Co₃Ge₂Mn (P3̄m1)
functional: r2SCAN meta-GGA
crystallographic density Dx: 8.89 g/cm^3

Bi₂Cs₅PSn (P2₁/c)
functional: r2SCAN+rVV10
crystallographic density Dx: 5.12 g/cm^3
energy relative to competing phases: 33 meV per atom
cohesive energy Ec: 2.29 eV per atom

CaNiO₇P₂ (P1̄)
functional: r2SCAN+U
crystallographic density Dx: 3.64 g/cm^3
energy relative to competing phases: 5 meV per atom

BiMn₇O₂₄Y₈ (P1̄)
functional: r2SCAN+U
crystallographic density Dx: 5.92 g/cm^3
energy relative to competing phases: 60 meV per atom